BaPt2S3 (space group P41212), self-trapped hole; r2SCAN (remark: no self-trapped carrier was found); trapping energy: 0.00 eV
C17H10AgF5N4O2 (space group P-1), self-trapped hole; r²SCAN+rVV10; trapping energy: 0.45 eV; level above valence band: 0.94 eV; distortion energy: 0.49 eV; hopping barrier: 0.23 eV
cubic Sc2O3, hole self-trapping; r2SCAN; trapping energy: 0.44 eV; level above valence band: 1.54 eV; distortion energy: 1.10 eV
Ga2InN3 (space group Cmc2_1), self-trapped electron polaron; r2SCAN (remark: no self-trapped carrier was found); trapping energy: 0.00 eV
AgLaOS (space group P4/nmm), hole self-trapping; r2SCAN (remark: The perfect crystal gains by a distortion that a defect or a carrier set off in another calculation, so it is probably unstable at 0 K, and these numbers are for the undistorted form; no self-trapped carrier was found); trapping energy: 0.00 eV
RbTmP4O12 (space group P21/c), self-trapped hole; r2SCAN; trapping energy: 1.06 eV; level above valence band: 2.58 eV; distortion energy: 1.52 eV
LiTiF5 (space group C2/c), self-trapped electron; r2SCAN; trapping energy: 1.35 eV; level below conduction band: 2.96 eV; distortion energy: 1.61 eV; hopping barrier: 0.40 eV
half-Heusler PtTmSb, self-trapped electron polaron; r2SCAN (remark: no self-trapped carrier was found); trapping energy: 0.00 eV
ZnCuAgSiTe4 (space group I-4), self-trapped electron polaron; r²SCAN+rVV10 (remark: no self-trapped carrier was found); trapping energy: 0.00 eV
LiBeP (space group P4/nmm), self-trapped electron; r2SCAN (remark: no self-trapped carrier was found); trapping energy: 0.00 eV
AlICl6 (space group P21), self-trapped electron; r²SCAN+rVV10; trapping energy: 1.33 eV; level below conduction band: 2.48 eV; distortion energy: 1.15 eV
ordered Ga0.25Al0.75N (space group Pmn2_1), hole self-trapping; r2SCAN (remark: no self-trapped carrier was found); trapping energy: 0.00 eV
InBa3Se4Br (space group I4/mcm), self-trapped electron polaron; r²SCAN+rVV10; trapping energy: 0.05 eV; level below conduction band: 0.73 eV; distortion energy: 0.68 eV
AsO2 (space group Pnma), self-trapped electron polaron; r²SCAN+rVV10; trapping energy: 1.13 eV; level below conduction band: 3.36 eV; distortion energy: 2.23 eV; hopping barrier: 0.69 eV
LuBiB2O6 (space group R-3), self-trapped electron polaron; r2SCAN; trapping energy: 1.15 eV; level below conduction band: 2.92 eV; distortion energy: 1.77 eV
beta-SnS (space group Cmcm), self-trapped electron polaron; r²SCAN+rVV10 (remark: By its imaginary polar vibration the perfect crystal would distort at 0 K, and these numbers are for the undistorted form; no self-trapped carrier was found); trapping energy: 0.00 eV
BiAgCa2S4 (space group Fmm2), self-trapped electron polaron; r2SCAN (remark: no self-trapped carrier was found); trapping energy: 0.00 eV
Bi6ZnO15P2 (space group C2), self-trapped electron polaron; r2SCAN (remark: no self-trapped carrier was found); trapping energy: 0.00 eV
Mo2ScCsO8 (space group P-3m1), self-trapped electron polaron; r2SCAN; trapping energy: 0.50 eV; level below conduction band: 1.55 eV; distortion energy: 1.05 eV; hopping barrier: 0.26 eV
BiSb3Te6 (space group R-3m), self-trapped electron polaron; r²SCAN+rVV10 (remark: no self-trapped carrier was found); trapping energy: 0.00 eV
Cd3ZnSe4 (space group P-43m), self-trapped electron; r²SCAN+rVV10 (remark: no self-trapped carrier was found); trapping energy: 0.00 eV
NH4ScAs2O7 (space group P2_1/c), self-trapped electron polaron; r2SCAN (remark: The perfect crystal gains by a distortion that a defect or a carrier set off in another calculation, so it is probably unstable at 0 K, and these numbers are for the undistorted form); trapping energy: 1.48 eV; level below conduction band: 4.00 eV; distortion energy: 2.52 eV
Na3BP2 (space group P2_1/c), self-trapped electron polaron; r2SCAN; trapping energy: 0.22 eV; level below conduction band: 1.20 eV; distortion energy: 0.98 eV
MgP2 (space group P4_32_12), self-trapped electron polaron; r2SCAN (remark: no self-trapped carrier was found); trapping energy: 0.00 eV